Computed values

YCrF7 in P21/c
functional: r2SCAN+U
EFG V<sub>zz</sub> (Y): -4.82 ×10²¹ V/m²
quadrupole asymmetry parameter for yttrium: 0.56
EFG V<sub>zz</sub> (Cr): -10.9 ×10²¹ V/m²
quadrupole asymmetry parameter for chromium: 0.12
magnitude of the Cr quadrupole coupling constant: 39.4 MHz
highest NQR transition frequency for Cr: 19.7 MHz

HfCu4Au in F-43m
functional: MACE-MPA-0 (machine-learned potential)
lowest zone-center optical phonon frequency (negative if imaginary): 82.84 cm^-1

R-3m Ba3V2O8(01-12) on P-3m1 BaMg2Bi2(10-11)
functional: r2SCAN+rVV10 with HSE06 band edges
valence band offset ΔE<sub>v</sub> (positive if lower in BaMg<sub>2</sub>Bi<sub>2</sub>): -4.73 eV
conduction band offset ΔE<sub>c</sub> (positive if lower in BaMg<sub>2</sub>Bi<sub>2</sub>): 0.0410 eV

KYBeF6 in P21/m, at 300 K
functional: r²SCAN
frequency below which phonons contribute 90% of κ<sub>L</sub>: 350 cm^-1

tetragonal Sc<sub>5</sub>InSi<sub>2</sub> in I4/mcm
functional: r²SCAN
number of electrons in occupied 3p states per Si atom: 3.3
band center ε_3p − E<sub>F</sub> of occupied Si states: -2.80 eV

V2FeC2 in I4/mmm, double counting: fixed, bands: pbesol, kelvin: 600
functional: PBEsol+DMFT at 600 K with a fixed double counting
magnetic-ion character at the poorer band edge in DMFT, set to 0 if gapless or if a wide band determines the gap: 0.00 %

Pnma TiSi(210) on Pmc21 ScAlN2(010) [wurtzite (10-10)]
functional: r2SCAN+rVV10
remark: this method failed a lab check: work of separation
ideal work of separation: 2.16 J/m^2

rhombohedral Ba<sub>2</sub>Ta<sub>3</sub>WO<sub>12</sub> in R-3m
functional: r2SCAN+U shifted to the HSE06 gap
computed absorption onset relative to the band gap: 0.44 eV
direct absorption edge (α = 10 μm⁻¹): 4.08 eV
589 nm absorption coefficient due to k-conserving transitions: 0.53 per μm
maximum theoretical PV efficiency for a 0.5-micrometer-thick absorber (direct absorption only): 11.3 %

sodium magnesium fluoride (001) with a dysprosium oxide (110) overlayer
functional: r2SCAN+rVV10 with HSE06 band edges
remark: 4f levels left out
valence band offset ΔE<sub>v</sub> (positive if lower in NaMgF<sub>3</sub>): 3.31 eV
conduction band offset ΔE<sub>c</sub> (positive if lower in NaMgF<sub>3</sub>): -0.81 eV

HgMnAl4Se8 in P-4
functional: r2SCAN+rVV10
m*<sub>DOS</sub> (electrons): 0.24 m₀
effective conduction band density of states (300 K): 3e+18 cm^-3
spacing of the two lowest conduction bands in the spin channel of the CBM: 0.69 eV
effective mass of holes: 2.6 m₀
m*<sub>DOS</sub>,h: 3.0 m₀
valence-band effective DOS at 300 K: 1.3e+20 cm^-3

CsHgF2 in P21/c
functional: r²SCAN
energy above hull (E<sub>hull</sub>): 36 meV per atom
cohesive energy: 2.80 eV atom⁻¹
mass density: 6.26 g/cm^3
DFT+SOC formation energy: -2.070 eV atom⁻¹

YbHgSn in P63mc
functional: r²SCAN
CIELAB lightness L*: 82
a* (CIELAB colour): -4
colour coordinate b*: -4
CIELAB chroma C*: 6